Computed values

crystal	space group	system	functional	remark	average electron effective mass [m_e]
Rb4Ce3DyS8 (rubidium cerium dysprosium sulfide)	R-3m, rhombohedral	-	r2SCAN+rVV10	-	1.00
LaLu4AgS8 (lanthanum lutetium silver sulfide)	R3m, rhombohedral	-	DFT-PBEsol	-	0.55
SnGe2N4	Fd-3m, cubic	-	DFT-PBEsol	-	0.15
Al4BAs3P2	R3m, rhombohedral	-	DFT-r2SCAN	-	0.14
Rb2SeCl4Br2	I4/mmm, tetragonal	in the Rb2SCl4Br2 lattice	DFT-HSE06	-	0.49
K3RhO3 (potassium rhodium oxide)	P-1, triclinic	-	DFT-r2SCAN	-	3.40
NaBr·2H2O	P21/c, monoclinic	-	r2SCAN+rVV10	-	0.43
Na2SrSiO4	I-42m	-	DFT-PBEsol	-	0.42
ordered Mo0.25W0.75Te2	Imm2, orthorhombic	biaxial ε∥ = -2%, (010) plane	LAK	doubtful	0.42
K3Ca2SbO6	C2/m, monoclinic	-	DFT-r2SCAN	-	0.47
AgCrO3F	C2/m	-	DFT-r2SCAN	-	4.90
Ca3Mg2Cu2Sb4 (calcium magnesium copper antimonide)	P-3m1, trigonal	-	r2SCAN+rVV10	-	0.36
BaCaHf2O6	Imm2	-	DFT-PBEsol	-	0.80
MgZrSiO5	Cc, monoclinic	-	DFT-r2SCAN	-	0.89
At2Cl	C2	-	DFT (LDA)	-	0.56
C16H13BrN2O4S	P-1, triclinic	-	r2SCAN+rVV10	-	4.10
RbTl2VSe4 (rubidium thallium vanadium selenide)	I-42m, tetragonal	-	r2SCAN+rVV10	-	2.30
TlBi4F13 (thallium bismuth fluoride)	I-4, tetragonal	-	DFT-r2SCAN	-	2.40
Rb6AuBr2Cl3	C2/m, monoclinic	-	r2SCAN+rVV10	-	0.99
BaSn2O3 (barium tin oxide)	C2/c, monoclinic	-	mBEEF	doubtful	0.60
YHgO6I	P312, trigonal	-	MS1	-	0.43
Sr2AgCl6 (strontium silver chloride)	P21/c, monoclinic	-	r2SCAN+rVV10	-	6.90
pyrite-type MgSe2	-	-	DFT-r2SCAN	-	0.78
ordered LiLuPdSn0.5Si0.5	R3m, rhombohedral	-	DFT (LDA)	-	0.43
BaSr2AlO4F	I4/mcm, tetragonal	biaxial ε∥ = -1.6%, (110) plane	DFT-r2SCAN	-	1.11
ordered ZnSn0.5Ge0.5N2	Pmn21, orthorhombic	-	GLLB-SC	-	0.14
Ga3B2P5	Imm2, orthorhombic	-	MS1	-	0.32
ScTl5S4 (scandium thallium sulfide)	C2/m, monoclinic	2D slab, thickness of 2 layers	rVV10	-	0.36
Er2SiO5	P21/c	-	DFT-r2SCAN	-	0.60
PdNb2O6 (palladium niobium oxide)	C2/c, monoclinic	-	DFT-r2SCAN	-	1.30
NaIBr2	P63/mmc, hexagonal	-	HISS	-	0.43
MnMoF6	R-3	-	r2SCAN+U	-	30.00